r2SCAN predicts that ZnIrTi (Cmcm) has an energy above hull of 14 meV/atom, a cohesive energy of 5.12 eV/atom, a states at Fermi level of 0.38 per eV per atom, an unenhanced Sommerfeld coefficient of 2.67 mJ/(mol K²), a density of 11.21 g/cm³ and a formation energy with spin-orbit coupling of -0.687 eV/atom. r2SCAN predicts that Al4CuPd3La2 (P-4m2) has an energy above hull of 26 meV/atom, a cohesive energy of 4.61 eV/atom, a states at Fermi level of 0.70 per eV per atom, an unenhanced Sommerfeld coefficient of 16.5 mJ/(mol K²) and a density of 6.54 g/cm³.